Simulation summary

Within DFT (r2SCAN), HfCrB2 [#38] is found to have a L* value of 76, a CIE a* of 4, a CIE b* of 1 and a chroma C* of 4. Within DFT-PBEsol, CrNiP [Pnma] (remark: not the ground state) is found to have a V/N of 11 A^3/atom. Within DFT (r2SCAN), Ba2BiIrO6 [#2] is found to have a magnetization M of 0.0 μB per atom. Within DFT (r2SCAN), Li3RaAs2 [#12] is found to have an E_f of -0.9 eV atom⁻¹. Within r2SCAN + spin-orbit coupling, In6IBr5 [C2/m] is found to have a VB spin splitting of 0.00 meV, a linear-in-k valence-band spin-splitting parameter of 0.00 eV Å, a conduction-electron spin splitting of 0.00 meV and a spin-splitting strength α in the conduction band of 0.00 eV Å. Within DFT (r2SCAN), LiSr2Ge2(2 0 1) surface [#127] (remark: on (201), with the saddle 0.20 eV below the gas) is found to have a r2SCAN activation energy for NH3 dissociation from the gas phase of 0.00 eV. Within DFT (r2SCAN), Cu5SnAs [P4/mmm] is found to have an elastic tensor component C11 of 164 GPa, an elastic tensor component C12 of 80.2 GPa, an elastic tensor component C13 of 108 GPa, an elastic tensor component C33 of 140 GPa, an elastic tensor component C44 of 45.3 GPa and an elastic tensor component C66 of 24.2 GPa. Within rev-vdW-DF2, Na2AuAs [#63] is found to have a calculated minimum direct energy gap of 0.39 eV. MoZrTiSe6 [#8] was studied in r2SCAN+rVV10, where its E_f equals -1.1 eV atom⁻¹. Within DFT (LDA), barium oxide (BaO) [#216] is found to have an energy difference ΔE with respect to the P63mc phase of -0.35 meV/atom. Within r2SCAN+U, Mg2VO3 [I4/mmm] is found to have a max. atomic moment of 2.18 μB, a magnetization of 0.00 T and a lowest energy among non-FM spin configurations, referenced to FM of -199 meV per magnetic atom. La4CoSn2 [#11] was studied in DFT (r2SCAN), where its mean Bader effective charge QB of La equals 1.16 e, its mean Bader effective charge QB of Co equals -1.22 e and its mean Bader effective charge QB of Sn equals -1.70 e.